DFT results

trigonal ZrSn<sub>2</sub>Te<sub>6</sub> (P-31m) by optB88-vdW => volume of the unit cell 291.6 Å³, number of formula units Z 1
ZrAgCu (P-6m2) by MS-PBEl => volume of the unit cell 50.59 Å³, number of atoms in the cell 3, volume per atom 16.86 Å³
cubic Sr<sub>2</sub>AuAs (Fm-3m) by r2SCAN+rVV10 => volume of the unit cell (16 atoms) 432.3 Å³
cubic ScZrW<sub>4</sub> (F-43m) by mBEEF => volume of the unit cell (Z = 4) 429.9 Å³